## F-43m AlP(111)B on Pmn21 Ag3PSe4(010), fit 2
r2SCAN+rVV10 with HSE06 band edges results
valence-band offset (film minus the substrate): -0.455 eV
conduction-band offset (film minus the substrate): 0.483 eV

## tetragonal BaLa<sub>2</sub>Ta<sub>2</sub>N<sub>6</sub> in I4/mmm, evaluated at temperature T = 300 K
r²SCAN results
phononic part of the thermal conductivity for heat flow along the crystallographic a axis: 6.8 W/(m K)
κ<sub>L</sub>,b: 6.8 W/(m K)
lattice thermal conductivity along [001]: 2.4 W/(m K)

## orthorhombic AsPS<sub>3</sub> in Ima2
r²SCAN results
NLO coefficient d<sub>powder</sub>: 12.0 pm/V
max. d<sub>SHG</sub> (all polarizations parallel): 29.3 pm/V
Miller's rule coefficient Δ: 0.199 pm/V

## Ca2Pt3AuGe4 in P-4m2
r²SCAN results
product of resistivity and electron mean free path along the least favourable axis: 53.8 ×10⁻¹⁶ Ω m²